Calculated properties

| formula | symmetry | functional | remark | K/G | compressional wave velocity [km s⁻¹] | transverse elastic wave velocity vt [km s⁻¹] | average sound speed v_avg [km s⁻¹] | Debye temp. [K] | κ_min [W/mK] |
|---|---|---|---|---|---|---|---|---|---|
| TiHfN | C2/m, No. 12 | DFT-r2SCAN | metallic, and in good metals electrons carry most of the heat | 2.00 | 5.64 | 3.09 | 3.45 | 426 | 1.1 |
| IrCaGe | P4/nmm, No. 129 | DFT-r2SCAN | metallic, and in good metals electrons carry most of the heat | 1.58 | 4.24 | 2.48 | 2.75 | 301 | 0.69 |
| SrLaMnNbO6 | Pc | r²SCAN+U | - | 2.27 | 6.29 | 3.31 | 3.70 | 466 | 1.3 |
| TaLaCa2N4 | Pmn2_1, No. 31 | DFT-r2SCAN | - | 3.23 | 4.94 | 2.31 | 2.60 | 298 | 0.79 |
| Zn4Ni4Sr3 | I-43m, No. 217 | DFT-r2SCAN | metallic, and in good metals electrons carry most of the heat | 2.23 | 4.28 | 2.27 | 2.54 | 281 | 0.68 |
| C26H42N4 | P-1 | r²SCAN+rVV10 | - | 2.24 | 3.95 | 2.09 | 2.34 | 352 | 1.2 |
| Pt2TaTi | Cmmm, No. 65 | DFT-r2SCAN | metallic, and in good metals electrons carry most of the heat | 2.08 | 4.88 | 2.64 | 2.95 | 350 | 0.90 |
| magnesium tetraphosphide | P2_1/c, No. 14 | DFT-r2SCAN | - | 1.52 | 6.92 | 4.10 | 4.54 | 500 | 1.2 |
| Ti6RhGe2 | P-62m | DFT-r2SCAN | metallic, and in good metals electrons carry most of the heat | 2.16 | 6.05 | 3.24 | 3.61 | 425 | 1.1 |
| La4Cu | I4/m | DFT-r2SCAN | metallic, and in good metals electrons carry most of the heat | 1.74 | 2.88 | 1.64 | 1.82 | 170 | 0.34 |
| Sn2Pd4YCa | P-6m2, No. 187 | DFT-r2SCAN | metallic, and in good metals electrons carry most of the heat | 2.29 | 4.21 | 2.21 | 2.47 | 269 | 0.64 |
| Pd6SrGe4 | P-6m2, No. 187 | DFT-r2SCAN | metallic, and in good metals electrons carry most of the heat | 3.38 | 4.55 | 2.10 | 2.36 | 274 | 0.74 |
| cadmium telluromolybdate | P-42_1m, No. 113 | r²SCAN+rVV10 | - | 2.56 | 4.23 | 2.14 | 2.40 | 298 | 0.82 |
| Cu2Lu | Imma, No. 74 | DFT-r2SCAN | metallic, and in good metals electrons carry most of the heat | 4.16 | 3.63 | 1.55 | 1.75 | 204 | 0.58 |
| ScFeIn5 | P4/mmm | DFT-r2SCAN | metallic, and in good metals electrons carry most of the heat | 2.03 | 3.92 | 2.14 | 2.39 | 255 | 0.59 |
| FeIr2Zn | P4/mmm | DFT-r2SCAN | metallic, and in good metals electrons carry most of the heat | 2.30 | 5.01 | 2.63 | 2.94 | 368 | 1.0 |